First-principles data

C12H24CdN10O10 (space group P-1) by r²SCAN+rVV10 => E above hull 164 meV per atom, E_coh 4.47 eV/atom, theoretical density 1.94 g/cm3
Cd3GeSe2F6 (space group C2/m) by DFT-r2SCAN => E above hull 49 meV per atom, E_coh 3.41 eV/atom, theoretical density 5.50 g/cm3
triclinic C₂₈H₂₈MnN₆O₁₂ (space group P1̄, No. 2) by r²SCAN+rVV10 => E above hull 161 meV per atom, E_coh 5.07 eV/atom, theoretical density 1.67 g/cm3
triclinic NaReH₂Cl₈ (space group P1̄, No. 2) by r²SCAN+rVV10 => E above hull 10 meV per atom, E_coh 3.02 eV/atom, theoretical density 3.04 g/cm3, ΔHf (incl. SOC) -0.996 eV/atom
triclinic C₁₀H₁₂N₂O₂S (space group P1̄, No. 2) by r²SCAN+rVV10 => E above hull 174 meV per atom, E_coh 4.79 eV/atom, theoretical density 1.41 g/cm3
monoclinic Li₄CrTi₃S₈ (space group Cm, No. 8) by DFT-r2SCAN => E above hull 18 meV per atom, E_coh 4.50 eV/atom, theoretical density 3.08 g/cm3
C30H26MnN4O4S2 (space group P-1) by r²SCAN+rVV10 => E above hull 223 meV per atom, E_coh 5.09 eV/atom, theoretical density 1.54 g/cm3
monoclinic manganese(III) fluoride (space group P2₁/c, No. 14) by r²SCAN+U => E above hull 52 meV per atom, theoretical density 3.70 g/cm3; vs observed: MnF3 (triclinic, distorted rhombohedral, P-1): density = 3.66 g/cm³ (powder, X-ray diffraction)
RbCoNbSe3 (space group P21/m) by DFT-r2SCAN => E above hull 35 meV per atom, E_coh 4.20 eV/atom, theoretical density 5.35 g/cm3
triclinic PbMnPuO₅ (space group P1̄, No. 2) by r²SCAN+U => E above hull 261 meV per atom, theoretical density 7.74 g/cm3
monoclinic LaHoS₃ (space group P2₁/m, No. 11) by DFT-r2SCAN (remark: 4f levels left out) => E above hull 0.0 meV per atom, theoretical density 5.61 g/cm3
triclinic BaGeB₂Se₆ (space group P1, No. 1) by DFT-r2SCAN => E above hull 0.0 meV per atom, E_coh 4.06 eV/atom, theoretical density 5.02 g/cm3
monoclinic CsBaCuBr₄ (space group P2₁/m, No. 11) by r²SCAN+rVV10 => E above hull 8 meV per atom, E_coh 3.65 eV/atom, theoretical density 4.70 g/cm3
rhombohedral NiHfF₆ (space group R3̄, No. 148) by r²SCAN+U => E above hull 13 meV per atom, theoretical density 5.15 g/cm3, ΔHf (incl. SOC) -3.408 eV/atom
orthorhombic cesium oxotetrafluorovanadate(V) (space group Pnma, No. 62) by DFT-r2SCAN => E above hull 0.0 meV per atom, E_coh 4.75 eV/atom, theoretical density 3.77 g/cm3
triclinic C₁₃H₁₀O₄ (space group P1̄, No. 2) by r²SCAN+rVV10 => E above hull 221 meV per atom, E_coh 5.28 eV/atom, theoretical density 1.52 g/cm3
monoclinic LiIn₂S₃I (space group Cm, No. 8) by r²SCAN+rVV10 => E above hull 47 meV per atom, E_coh 3.42 eV/atom, theoretical density 4.07 g/cm3, ΔHf (incl. SOC) -0.906 eV/atom
orthorhombic AgGeO₃ (space group Pmma, No. 51) by r²SCAN+rVV10 => E above hull 145 meV per atom, E_coh 4.23 eV/atom, theoretical density 5.94 g/cm3
tetragonal Sr₄Fe₃MoO₁₂ (space group P4/mmm, No. 123) by r²SCAN+U => E above hull 8 meV per atom, theoretical density 5.55 g/cm3
Hg3SbAsS3 (space group P21/c) by r²SCAN+rVV10 => E above hull 0.0 meV per atom, E_coh 2.37 eV/atom, theoretical density 7.38 g/cm3, ΔHf (incl. SOC) -0.209 eV/atom; vs observed: Hg3SbAsS3 (tvalchrelidzeite, P21): density = 7.505 g/cm³ (X-ray density)
tetragonal PbEuTe₂ (space group P4/mmm, No. 123) by r²SCAN+rVV10 => E above hull 5 meV per atom, E_coh 3.85 eV/atom, theoretical density 7.36 g/cm3, ΔHf (incl. SOC) -1.182 eV/atom
Ag2Zn2F7 (space group P-1) by DFT-r2SCAN => E above hull 82 meV per atom, E_coh 3.26 eV/atom, theoretical density 5.10 g/cm3
VW2Se2S4 (space group P3m1) by r²SCAN+rVV10 => E above hull 25 meV per atom, E_coh 5.25 eV/atom, theoretical density 6.72 g/cm3, ΔHf (incl. SOC) -0.855 eV/atom
hexagonal SnSeS (space group P6₃mc, No. 186) by r²SCAN+rVV10 => E above hull 13 meV per atom, E_coh 3.55 eV/atom, theoretical density 5.17 g/cm3, ΔHf (incl. SOC) -0.464 eV/atom